Computed values

CuGa5Se8(001) surface [#111] | DD-RSH-CAM, as a correction to r2SCAN+rVV10 | surface ionisation energy (DD-RSH-CAM) 5.96 eV | surface EA (DD-RSH-CAM) 4.04 eV
CuFeV4O12 [C2] | r2SCAN+U and HSE06 (remark: signs depend on the cell's orientation) | piezoelectric tensor component e34 -0.11 C/m² | piezoelectric tensor component e36 -0.02 C/m²
Sc15SnGe32 [#8] | r2SCAN | total magnetic moment per atom 0.00 μ_B/atom
Ti2Ni3Pt4 [#12] | r2SCAN | logarithmic volume derivative of the magnetic moment 4.62 | bulk modulus of elasticity 228 GPa
quartz-type GeO2, complex formed by a substitutional N impurity at the O site and a substitutional Hf impurity at the Ge site (N_O–Hf_Ge) | r2SCAN (remark: the host may rearrange around Hf_Ge–N_O(+2); the host may rearrange around N_O(+2)) | association energy (isolated defects minus complex) for (Hf_Ge-N_O) (q = +2) formed from Hf_Ge (q = 0) + N_O (q = +2) 0.78 eV
InGa2AlAs4 [I-4] | r2SCAN+rVV10 | calculated bandgap energy 1.07 eV
c-In2O3, complex formed by a F interstitial defect and an In monovacancy (F_i–V_In) | HSE06 (remark: v_In–F_i(-2) can rearrange into a lower defect; the host may rearrange around v_In–F_i(-2); v_In–F_i can rearrange into a lower defect; shallow levels aren't counted) | lowest stable charge state q_min -2 e
K2In2SnSe6 [#12] | r2SCAN+rVV10 | mean Bader atomic volume of potassium 22.4 Å3 | mean Bader atomic volume of indium 16.7 Å3 | mean Bader atomic volume of tin 16.7 Å3 | mean Bader atomic volume of selenium 35.6 Å3